First-principles data

| Crystal | Space group | Case | Theory | Result |
|---|---|---|---|---|
| Sr2Sc2(B2O5)(BO3)2 | P-1 | interstitial H, in the growth that favours it most | r2SCAN with HSE06 band edges | formation energy (EF = Eg/2) 1.12 eV |
| CoIr4Ga3 | I4/mmm, no. 139 | - | r2SCAN | real part of the dielectric function at 633 nm 7.7; imaginary dielectric function ε2(633 nm) 21 |
| C15H13NO5S | P-1, no. 2 | - | r2SCAN+rVV10 | formation energy -0.16 eV atom⁻¹ |
| LaCoF7 | P2_1/c, no. 14 | - | HSE06 | largest magnitude of the magnetisation integrated over one Co-centred atomic sphere 0.91 μB |